Calculated properties

We ran r2SCAN-L on Nb2MoAu (Fm-3m) and found that its unit-cell volume is 279.7 Å³, its number of formula units Z is 4 and its volume per atom is 17.48 Å³. We ran SevenNet-l3i5 (machine-learned potential) on TiWMoAl (F-43m) and found that its unit-cell volume is 251.0 Å³ and its number of formula units Z is 4. When LaLuW<sub>3</sub>O<sub>12</sub> (No. 9) is calculated with r2SCAN, the unit-cell volume is 961.1 Å³ and the number of atoms in the cell is 68. When MnFePt<sub>3</sub>Ni<sub>3</sub> (No. 25) is calculated with PBEsol, the unit-cell volume is 101.8 Å³ and the number of formula units Z is 1. We ran HSE06 on Ta5Nb (Cmmm) and found that its unit-cell volume (Z = 2) is 216.8 Å³. When Co<sub>2</sub>Ni<sub>2</sub>PbGe (No. 156) is calculated with PBEsol, the unit-cell volume (Z = 1) is 77.80 Å³. We ran r2SCAN+U on ZnNiFeGaO<sub>5</sub> (No. 2) and found that its unit-cell volume is 369.0 Å³ and its number of atoms in the cell is 36. We ran r2SCAN on Al6As2PSb3 (Pmm2) and found that its unit-cell volume is 306.8 Å³, its number of formula units Z is 1 and its volume per atom is 25.56 Å³. We ran PBEsol on InGaNSb (No. 25) and found that its unit-cell volume (4 atoms) is 82.50 Å³. We ran PBEsol on CsAgSnCl6 (P312) and found that its unit-cell volume is 300.8 Å³ and its number of atoms in the cell is 9. We ran PET-MAD-S 1.6 (machine-learned potential) on BaSnZr<sub>2</sub>O<sub>6</sub> (No. 123) and found that its unit-cell volume is 145.6 Å³, its number of atoms in the cell is 10 and its volume per atom is 14.56 Å³. When SrSc<sub>2</sub>SiO<sub>6</sub> (No. 14) is calculated with r2SCAN, the unit-cell volume (Z = 4) is 526.8 Å³ and the volume per atom is 13.17 Å³. We ran PET-MAD-S 1.6 (machine-learned potential) on ordered Ga<sub>0.25</sub>Al<sub>0.75</sub>N (No. 38) and found that its unit-cell volume is 170.9 Å³ and its number of atoms in the cell is 16. When SnGe<sub>6</sub>C (No. 160) is calculated with PET-OMAD-S (machine-learned potential), the unit-cell volume (hexagonal axes, 24 atoms) is 502.0 Å³. When diamond cubic Si (Fd-3m) is calculated with PET-OMAD-S (machine-learned potential), the unit-cell volume (8 atoms) is 160.4 Å³. We ran r2SCAN on Fe<sub>3</sub>Co<sub>2</sub>Ga (No. 164) and found that its unit-cell volume (6 atoms) is 69.66 Å³.